ScNiSn in P-62c, hexagonal
functional: r²SCAN
magnetic moment: 0.00 μB/formula unit

RhAsSe in Pbca, orthorhombic
functional: r2SCAN+rVV10
total spin moment: 0.00 μB/formula unit

TlSn2Te3 in P-3m1, trigonal
functional: r2SCAN+rVV10
magnetic moment per formula unit: 0.00 μB

KB6 in Pm-3m
functional: r²SCAN
magnetic moment per formula unit: 0.00 μB

SbTeSe4 in P2/m, monoclinic
functional: r2SCAN+D4
net moment: 0.00 μB/formula unit

MnNi4Cu3 in P4/mmm
functional: GGA-PBEsol
remark: another spin order may be lower
total magnetic moment: 3.20 μB per formula unit

Zr4SbN3 in P63/mmc, hexagonal
functional: r²SCAN
total magnetic moment: 0.00 μB per formula unit

Ni9O14 in P-1, triclinic
functional: r2SCAN+U
magnetic moment: 0.00 μB per formula unit

Ni9Al4Si12 in F-43m, cubic
functional: r²SCAN
total spin moment per formula unit: 0.00 μB

Y6Fe16Co7 in Fm-3m
functional: r²SCAN
total magnetic moment: 49.76 μB/formula unit

Cu2NiSiO5 in C2/m, monoclinic
functional: r2SCANh
net moment: 0.00 μB/formula unit

TaMoCo3Al3 in Pmm2, orthorhombic
functional: HSE
remark: another spin order may be lower
total magnetic moment: 5.37 μB per formula unit

KLiMgTe2 in I-4m2
functional: r²SCAN
magnetic moment: 0.00 μB per formula unit

MgPdV2O6 in C2/c, monoclinic
functional: r2SCAN+U
net moment: 0.00 μB/formula unit

WOs in Pnma, orthorhombic
functional: r²SCAN
net magnetic moment: 0.00 μB per formula unit

CuBSeS in Cc, monoclinic
functional: rev-vdW-DF2
net magnetic moment: 0.00 μB/formula unit

Li2CuAl in F-43m, cubic
functional: r²SCAN
total magnetic moment per formula unit: 0.00 μB

Fe3Se4 in Fd-3m, cubic
functional: DFT-LDA
remark: not the ground state
total magnetic moment per formula unit: 0.86 μB

TmHO in P-43m
functional: r²SCAN
remark: 4f moments left out
total spin moment: 0.00 μB per formula unit

Mg3Ni3MnO8 in R-3m, rhombohedral
functional: r2SCAN+U
magnetic moment: 3.0 μB per formula unit

CoGa(BO3)2 in R-3, rhombohedral
functional: r²SCAN
magnetic moment per formula unit: 0.00 μB

ReOCl3 in P2/m, monoclinic
functional: r²SCAN
magnetic moment: 0.00 μB per formula unit

MnInOF3 in Amm2, orthorhombic
functional: r2SCAN+U
magnetic moment: 0.00 μB per formula unit

Na5Nd4Si4O16F in I-4, tetragonal
functional: r2SCAN+rVV10
remark: 4f moments left out
magnetic moment per formula unit: 0.00 μB